At the GGA-PBEsol level, the (11-20) surface plane of hexagonal IrB3 (P63/mmc, hexagonal) (7.3 Å thick layer) shows a vacuum work function of 5.39 eV.
According to r2SCAN + SOC, electrons in hexagonal K3As (P63/mmc, hexagonal) (remark: The undoped crystal's own electrons and holes change the coefficient by 10 μV/K or more up to 10¹⁸ per cm³ at 600 K and up to 10¹⁹ at 900 K, and the second set's often at heavier doping and lower temperature too. Those values hang on the gap, and on giving electrons and holes the same relaxation time. r2SCAN usually makes a gap too narrow. HSE06 gives these bands a gap of 0.71 eV) has a Seebeck coefficient α for a doping density of 1e+18/cm³ at 300 K of -265 μV/K, a Seebeck coefficient α for a doping density of 1e+19/cm³ at 300 K of -104 μV/K and a Seebeck coefficient α for a doping density of 1e+20/cm³ at 300 K of -31 μV/K.
According to r2SCAN+rVV10, tetragonal AgInSnSe4 (I-4, tetragonal) has a 16 component of the elastic stiffness tensor in Voigt notation of 0.5 GPa.
At the HSE12s level, the (010) surface plane of orthorhombic SrPdNiGa5 (Imm2, orthorhombic) (10.7 Å thick layer) (remark: doubtful: it includes the strain energy of another functional's geometry) shows a specific surface energy of 1.13 J m⁻².
At the HSE06 + SOC level, electrons in In4P6N12S (Cm) shows a Seebeck coefficient α for a doping density of 1e+18/cm³ at 300 K of -557 μV/K, a Seebeck coefficient α for a doping density of 1e+19/cm³ at 300 K of -362 μV/K, a Seebeck coefficient α for a doping density of 1e+20/cm³ at 300 K of -190 μV/K and a Seebeck coefficient α for a doping density of 1e+21/cm³ at 300 K of -84 μV/K.
According to GGA-PBEsol, rhombohedral BeCd2ZnS4 (R3m, rhombohedral) (uniaxial strain ε = -2.4% along [11-20]) has a calculated smallest direct gap of 1.375 eV.
According to r²SCAN, FePd4Au (Pmmm) has a formation energy from the elements of -0.12 eV/atom.
According to r²SCAN, tetragonal Ho4NiB14 (P4/mnc, tetragonal) has a bulk elastic modulus of 193 GPa.
According to r²SCAN, tetragonal SrCu2Ge2 (P4/nmm, tetragonal) has a wavelength at the reflectance minimum of 440 nm and a reflectance at the dip of 24 %.
At the SevenNet-l3i5 (machine-learned potential) level, MnPtPd2 (P4/mmm) (remark: without LO-TO splitting) shows an ω_max(Γ) of 223 cm⁻¹.
According to GGA-PBEsol, MnHg7S8 (P-4m2) (far pair) has a calculated E_LUMO − E_HOMO of 0.000 eV.
According to r2SCAN+rVV10, monoclinic CuGaTeSe (Cc, monoclinic) (absolute temperature 600 K) has a single-grain lattice thermal conductivity κl (a axis, 100 nm grain) of 2.3 W/m-K, a b-axis lattice thermal conductivity of a single 100 nm grain of 2.2 W/m-K and a c-axis κph within one 100 nm crystallite of 2.3 W/m-K.